First-principles data

## vanadium dioxide fluoride [No. 5]
r²SCAN results
unit cell volume (Z = 8): 374.1 Å³
volume per atom: 11.69 Å³

## La2NbO4 [I-42m]
r²SCAN results
volume of the conventional unit cell: 925.7 Å³
number of atoms in the cell: 56

## Ag$_{2}$Ga$_{2}$Se$_{3}$Te [No. 5]
HSE results
conventional cell volume: 424.1 Å³
number of formula units Z: 2

## GeSeSnTe [No. 160]
PET-OMAD-S (machine-learned potential) results
volume of the unit cell (hexagonal axes): 316.2 Å³
number of atoms in the cell: 12

## Ni3Cu [Cmmm]
MACE-MPA-0 (machine-learned potential) results
cell volume (Z = 2): 89.52 Å³

## Ag$_{3}$Au$_{4}$Mn$_{2}$ [No. 12]
HSE results
cell volume: 311.6 Å³
number of atoms in the cell: 18
volume per atom: 17.31 Å³

## Ba$_{2}$BeN$_{2}$ [No. 12]
r²SCAN results
volume of the conventional unit cell (Z = 4): 396.0 Å³

## AuCu$_{4}$La [No. 216]
DFT-LDA results
unit cell volume: 355.6 Å³
number of atoms in the cell: 24

## PtPb4 [P4/nbm]
GGA-PBEsol results
unit-cell volume (Z = 2): 266.2 Å³

## AuLuMg [No. 189]
r²SCAN results
cell volume V: 193.7 Å³
number of atoms in the cell: 9

## lithium metagermanate [No. 19]
r2SCAN+D3(BJ) results
unit cell volume: 259.7 Å³
number of formula units Z: 4
volume per atom: 10.82 Å³

## MgB4O7 [Cmcm]
r2SCAN+rVV10 results
volume of the conventional unit cell (48 atoms): 360.0 Å³
volume per atom: 7.500 Å³

## AlRuTaTi [No. 99]
PET-MAD-S 1.6 (machine-learned potential) results
unit cell volume: 62.61 Å³
number of atoms in the cell: 4

## La3IrBiO [P21/m]
r2SCAN+rVV10 results
cell volume V: 351.5 Å³
number of formula units Z: 2

## RhCo3 [P63/mmc]
MACE-MPA-0 (machine-learned potential) results
cell volume V (Z = 2): 95.09 Å³

## PdTa$_{2}$ [No. 129]
revTPSS results
conventional cell volume: 99.93 Å³
number of atoms in the cell: 6

## trinickel aluminide [No. 225]
r²SCAN results
volume of the unit cell: 176.0 Å³
number of atoms in the cell: 16

## Al$_{4}$MgO$_{8}$Zn [No. 216]
GGA-PBE results
cell volume V (56 atoms): 545.7 Å³

## AsBNb$_{2}$ [No. 194]
PET-OMAD-S (machine-learned potential) results
unit-cell volume (Z = 2): 116.8 Å³
volume per atom: 14.61 Å³

## CdMgP$_{4}$Si$_{2}$ [No. 82]
r²SCAN results
unit cell volume: 335.7 Å³
number of formula units Z: 2

## Cl$_{6}$CsK$_{2}$Y [No. 225]
r2SCAN+rVV10 results
volume of the conventional unit cell: 1561 Å³
number of atoms in the cell: 40
volume per atom: 39.03 Å³

## AgBiF$_{6}$Rb$_{2}$ [No. 225]
optB86b-vdW results
volume of the unit cell (40 atoms): 800.4 Å³
volume per atom: 20.01 Å³

## rock-salt argentous fluoride [No. 225]
MACE-MPA-0 (a learned potential that was trained on PBE), at its own relaxed structure and not DFT's results
unit-cell volume (Z = 4): 127.9 Å³

## TiRh2Sn [Fmmm]
MS0 results
conventional cell volume (16 atoms): 245.4 Å³

## aluminium monoxycarbide [No. 115]
PET-OMAD-S (machine-learned potential) results
unit-cell volume: 44.18 Å³
number of atoms in the cell: 4
volume per atom: 11.04 Å³

## Al$_{2}$Au$_{2}$GaNiTi$_{3}$ [No. 38]
HSE12s results
unit-cell volume: 277.3 Å³
number of formula units Z: 2

## F$_{48}$In$_{7}$LaSc$_{7}$Tl [No. 146]
r2SCAN0 results
unit cell volume (hexagonal axes, 192 atoms): 3107 Å³
volume per atom: 16.18 Å³

## Al$_{3}$CuTi$_{2}$ [No. 8]
r²SCAN results
unit cell volume: 181.1 Å³
number of atoms in the cell: 12

## Pt3Pd3GeSi2 [Amm2]
rSCAN results
volume of the conventional unit cell (18 atoms): 266.5 Å³

## AgPd$_{4}$Sn [No. 146]
PET-MAD-S 1.6 (machine-learned potential) results
conventional cell volume (hexagonal axes, 18 atoms): 291.7 Å³
volume per atom: 16.21 Å³

## Al$_{2}$B$_{2}$Mn$_{2}$Ni [No. 65]
r²SCAN results
conventional cell volume: 142.8 Å³
number of formula units Z: 2

## Ge3Sn [P3m1]
GGA-PBE results
unit cell volume: 107.5 Å³
number of formula units Z: 1